With PET-OMAD-S (machine-learned potential), we obtain for chalcopyrite CuAlTe₂ a unit cell volume of 431.6 Å³, a number of atoms in the cell of 16 and a volume per atom of 26.97 Å³. Calculations on V₂TcRu (space group Fm3̄m) with GGA-PBEsol yield a unit cell volume of 211.4 Å³ and a number of formula units Z of 4. Calculations on alpha-Ta₅Si₃ with vdW-DF-cx yield a volume of the unit cell of 502.4 Å³ and a number of formula units Z of 4. Calculations on Zn₅S₂SeTe₂ (space group Cm) with GGA-PBEsol yield a unit cell volume (20 atoms) of 461.8 Å³. With r²SCAN, we obtain for Na₂CuAs (space group Cmcm) a cell volume V of 331.5 Å³ and a number of formula units Z of 4. Calculations on NiPd2F6 (space group Pbca) with r²SCAN+U yield a conventional cell volume of 422.3 Å³, a number of formula units Z of 4 and a volume per atom of 11.73 Å³. With r²SCAN, we obtain for Fe₃GeC (space group C2/c) a cell volume of 223.8 Å³ and a number of formula units Z of 4. With r²SCAN, we obtain for EuScIn₆ (space group P4/mmm) a conventional cell volume (Z = 1) of 193.8 Å³. Calculations on ZnHg₄Se₂Te₃ (space group I4̄m2) with SOGGA yield a volume of the unit cell of 611.0 Å³ and a number of formula units Z of 2. With r²SCAN, we obtain for PbMg₂Se₂Te (space group P3m1) a conventional cell volume of 151.1 Å³ and a number of formula units Z of 1. With GGA-PBEsol, we obtain for trirutile-type MgTa₂O₆ a volume of the unit cell (18 atoms) of 205.8 Å³. With HSE, we obtain for SrLaPt₂Zn₂ (space group P3̄m1) a conventional cell volume (Z = 1) of 140.9 Å³. With r²SCAN+D3(BJ), we obtain for Zr₃PtS₈ (space group P3̄m1) a volume of the conventional unit cell of 258.9 Å³ and a number of formula units Z of 1. With PBE+U, we obtain for GdPd₉Tl₂ (space group R3̄m) a unit cell volume (hexagonal axes) of 667.8 Å³, a number of atoms in the cell of 36 and a volume per atom of 18.55 Å³. Calculations on Zr₂Mn₂InAl (space group Cmcm) with r²SCAN yield a unit cell volume (24 atoms) of 442.8 Å³. Calculations on GaSiTe (space group R3̄m) with r²SCAN+D4 yield a volume of the unit cell (hexagonal axes, Z = 6) of 481.1 Å³. Calculations on α-Ta with DFT-LDA yield a unit cell volume (2 atoms) of 34.38 Å³. With r²SCAN+rVV10, we obtain for ilmenite-type ZnMnO₃ a cell volume (hexagonal axes) of 289.8 Å³ and a number of formula units Z of 6. Calculations on C2N2O6S2 (space group C2/c) with HSE06+D3(BJ) yield a unit cell volume (48 atoms) of 629.1 Å³. With GGA-PBEsol, we obtain for Y3TaSe7 (space group Cmcm) a unit cell volume (Z = 4) of 1132 Å³ and a volume per atom of 25.74 Å³. Calculations on CoCuSi₂ (space group Pmn2₁) with SevenNet-0 (machine-learned potential) (remark: doubtful: it relaxed to a cell whose proportions differ from the given one's by over 8%) yield a unit cell volume of 100.7 Å³, a number of atoms in the cell of 8 and a volume per atom of 12.59 Å³. With r²SCAN, we obtain for Mn₂AlSi (space group P4/mmm) a unit-cell volume of 46.57 Å³ and a number of atoms in the cell of 4. Calculations on Be₂AlF₇ (space group R3̄m) with r²SCAN yield a volume of the unit cell (hexagonal axes, 30 atoms) of 411.9 Å³ and a volume per atom of 13.73 Å³. With r²SCAN+SOC, we obtain for Al₄BNPAs₃ (space group Cm) a unit cell volume of 360.5 Å³ and a number of formula units Z of 2.